DFT results

FrIO3 in R3m | r2SCAN shifted to the HSE06 gap | optical absorption edge at 1 μm⁻¹ (direct transitions only): 4.44 eV | theoretical blueshift of the absorption onset from the bandgap: 0.01 eV | optical absorption edge at 10 μm⁻¹ (direct transitions only): 4.97 eV | α_direct at λ = 589 nm: 0.00 per μm | ideal solar cell efficiency for a 0.5 μm thick absorber with direct absorption only: 0.0 %
HfTi2GeC4 in P3m1 | PET-OMat-S (machine-learned potential) | frequency of the lowest Γ-point optical mode (negative values denote imaginary frequencies): 76.59 cm^-1 | mean κ_lat (T = 300 K): 22.10 W/(m·K) | lattice thermal conductivity κ_⊥ (normal to c) at room temperature: 28.75 W/(m·K) | lattice thermal conductivity κ_L along c at room temperature: 8.784 W/(m·K) | mean κ_lat of the monoisotopic crystal at room temperature: 23.91 W/(m·K)
Cu4Au3In intermetallic in Pmma | r2SCAN meta-GGA | density of states at the Fermi energy: 0.28 per eV per atom
Mn3Pd12Pt in P4/mmm | r2SCAN meta-GGA | volume per atom: 15 A^3/atom